DFT results

[r²SCAN] cubic Ni3S4 (trinickel tetrasulfide) (No. 227): density = 4.84 g/cm³, energy above competing phases = -38 meV/atom, cohesive energy = 4.17 eV/atom, states at Fermi level = 0.41 per eV per atom; vs lab value: density = 4.77 g/cm³ (polydymite)
[r²SCAN] tetragonal Ga5Rh4Ru (No. 83): density = 10.60 g/cm³, energy above competing phases = 0 meV/atom, cohesive energy = 4.91 eV/atom, states at Fermi level = 0.21 per eV per atom
[r²SCAN] tetragonal NbSiZr (No. 139): density = 6.48 g/cm³, cohesive energy = 6.40 eV/atom, states at Fermi level = 0.45 per eV per atom
[PBE] tetragonal Cu2Ge2Pr (No. 139): density = 7.60 g/cm³, energy above competing phases = -68 meV/atom, states at Fermi level = 0.26 per eV per atom
[r²SCAN+rVV10] orthorhombic Ca(ClO2)2 (calcium chlorite) (No. 68): density = 2.96 g/cm³, energy above competing phases = 232 meV/atom, cohesive energy = 3.33 eV/atom; vs lab value: Ca(ClO2)2 (phase not stated): density = 2.71 g/cm³ (298 K)
[r²SCAN+U] monoclinic Li7Mn2O9 (No. 8): density = 3.43 g/cm³, energy above competing phases = 138 meV/atom, states at Fermi level = 0.32 per eV per atom
[r²SCAN] tetragonal LiGaS2 (lithium thiogallate) (No. 122): density = 2.93 g/cm³, energy above competing phases = -103 meV/atom, cohesive energy = 3.77 eV/atom; vs lab value: LiGaS2 (Pna21): density = 2.94 g/cm³ (calculated X-ray density)
[r²SCAN] rhombohedral Au3Cs (No. 166): density = 9.61 g/cm³, energy above competing phases = -10 meV/atom, cohesive energy = 3.01 eV/atom, states at Fermi level = 0.29 per eV per atom
[r²SCAN+rVV10] trigonal BaCd2P2 (No. 164): density = 5.56 g/cm³, energy above competing phases = -85 meV/atom, cohesive energy = 3.15 eV/atom
[PBE] AlB2-type titanium diboride: density = 4.50 g/cm³, energy above competing phases = -334 meV/atom, cohesive energy = 6.99 eV/atom, states at Fermi level = 0.13 per eV per atom; vs lab value: density = 4.5 g/cm³ (whisker), cohesive energy = 445 kcal/mol (derived from the formation enthalpy)
[r²SCAN] SrY2Al2O7 (I4/mmm): density = 5.39 g/cm³, energy above competing phases = 1 meV/atom, cohesive energy = 6.64 eV/atom
[r²SCAN] rhombohedral AgAsO3 (No. 148): density = 6.43 g/cm³, energy above competing phases = -19 meV/atom, cohesive energy = 3.84 eV/atom